Computed values

| Compound | Symmetry | Case | Theory | 50% quantile of the κ_L-weighted phonon frequency distribution for a 100 nm grain size [1/cm] | 90% quantile of the κ_L-weighted phonon frequency distribution for a 100 nm grain size [1/cm] |
|---|---|---|---|---|---|
| Gd11Y5O24 | C2 | at 600 K | r2SCAN meta-GGA | 58 | 117 |